First-principles data

HSEsol gives zirconium tungstate (ZrW$_{2}$O$_{8}$) in #12 a photon energy at which the absorption coefficient reaches 10 μm⁻¹ of 4.802 eV, a R at 589 nm of 11.65 %, a refractive index at 589 nm of 2.036, an extinction coefficient at 589 nm of 0.000, a refractive index at 193 nm of 2.250 and an extinction coefficient at 193 nm of 1.257.